compound, space group, system, functional, remark, result
trigonal ordered Mg0.5Zn0.5Te, P3m1, at a temperature of 300 K, r2SCAN+rVV10, -, cubic anharmonic force as a percentage of the harmonic force at classical thermal displacements 22; four-phonon percentage of the total scattering rate of heat-carrying phonons 21; Wigner coherence term as a percentage of total κ_L 0.00
MgTiSiO5, Cc, -, hybrid DFT (HSE06), -, electronic dielectric constant 3.62; index of refraction (n) 1.90; refractive index anisotropy (Δn) 0.146; normal-incidence reflectivity from ε_∞ 0.097; electronic polarizability volume 9.89 Å³ per formula unit
CaIrF6, R-3, (01-12) surface, DFT (r2SCAN), -, γ_surf 0.3 J/m2
monoclinic NaMoF4, P21/c, -, r2SCAN+U, -, shortest Mo–F distance 2.01 angstrom; shortest Na–F distance 2.22 angstrom
tetragonal La2MgO4, I4/mmm, -, DFT (r2SCAN), -, avg. Bader vol. (La) 18.2 Å3; avg. Bader vol. (Mg) 4.2 Å3; avg. Bader vol. (O) 13.6 Å3
Rh3InSnS2, R-3m, -, DFT (r2SCAN), -, modulus of rigidity 64.3 GPa; Young's modulus 163 GPa; Poisson's ratio ν 0.27; density ρ 8.09 g/cm3; bulk modulus −V(∂P/∂V) 117 GPa; universal anisotropy index (5G_V/G_R + K_V/K_R − 6) 0.27
trigonal NaYCu2Sb2, P-3m1, -, DFT (r2SCAN), -, Fermi-level DOS projected onto Y 4d orbitals (per eV per Y atom) 0.38; Fermi-level DOS projected onto Cu 3d orbitals (per eV per Cu atom) 0.038; Fermi-level DOS projected onto Sb 5s orbitals (per eV per Sb atom) 0.007; Fermi-level DOS projected onto Sb 5p orbitals (per eV per Sb atom) 0.13
trigonal YTlGeCl6, P312, -, SevenNet-l3i5 (machine-learned potential), -, bulk modulus B_0 16 GPa
tetragonal MgHf2Zr, P4mm, "zinc dopant on a magnesium site, sublattice concentration 1/9", PET-OMAD-S (machine-learned potential), -, substitutional energy -0.3 eV
cubic Cs2KCeBr6, Fm-3m, -, hybrid DFT (HSE06), -, max. abs. magnetic moment per Ce atom (within atomic spheres) 0.99 μ_B
tetragonal Na2NbPN4, I-4, -, r2SCAN+SOC, -, hole-band spin splitting 34 meV; conduction-band spin splitting Δ_c 0.00 meV
orthorhombic Cd2ZnSeTe2, C222, -, DFT-PBEsol, -, bulk modulus B_0 54 GPa
Li2Nb4O11, C2/m, -, r2SCAN+rVV10, -, occupation n_4d per Nb atom 2.6; VBM-referenced center of mass of the occupied Nb 4d partial DOS -3.31 eV; occupation n_2p per O atom 4.8; VBM-referenced center of mass of the occupied O 2p partial DOS -2.10 eV
tetragonal BaZnPF, P4/nmm, "(101)-oriented surface, terminated by P over ZnF", DFT (r2SCAN), -, outward displacement of the outermost P atoms relative to the slab centre -0.13 angstrom
AsSe2, -, "neutral vacant selenium site (next to 1 As) in a sheet, supercell size: 30 atoms, chemical potential limit: Se-rich", DFT (r2SCAN), -, E_f 0.9 eV
RhPtCu2Al2, Fmm2, -, TM, -, DOS near E_F (about ±0.2 eV) 0.521 states/eV per atom
orthorhombic FePd2Se2, Ibam, S as a dilute alloying solute, DFT (r2SCAN), it replaces Se, solution enthalpy at the solid solubility limit 0.23 eV; misfit volume ΔV -3.1 Å³ per solute atom
Co2VSi, Fm-3m, "(100) surface, ending in half a plane of Co over VSi", DFT (r2SCAN), -, work function Φ 4.2 eV
hexagonal Sc4SnSbN2, P-6m2, recoil-free γ-ray resonance absorption by antimony-121, DFT (r2SCAN), -, isomer shift at Sb nuclei (InSb standard) -0.33 mm/s; Mössbauer quadrupole coupling of antimony 12.64 mm/s; V_zz(Sb) -28.8 ×10²¹ V/m²; η_Q(Sb) 0.00
cubic CdSe (110) on Bi2Sn2O7 (110), -, -, r2SCAN+rVV10 with HSE06 band edges, -, valence band offset ΔE_v (positive if lower in Bi2Sn2O7) 1.26 eV; conduction band offset ΔE_c (positive if lower in Bi2Sn2O7) -0.857 eV
cubic KEuHgBi, F-43m, -, r2SCAN+rVV10, -, magnetisation μ_0M 0.64 T
trigonal CsK2Ho(PO4)2, P-3m1, -, DFT (r2SCAN), -, centroid of the Cs-projected phonon DOS 66 cm^-1; centroid of the K-projected phonon DOS 126 cm^-1; centroid of the Ho-projected phonon DOS 145 cm^-1; centroid of the P-projected phonon DOS 645 cm^-1; centroid of the O-projected phonon DOS 467 cm^-1
C3H3Cu3I3N3, Pnma, -, r2SCAN+rVV10, -, m_e* 5.60 m_e
tetragonal C2H12N6O8S2Zn, I-42d, -, r2SCAN+rVV10, -, mean atomic volume 10 A^3/atom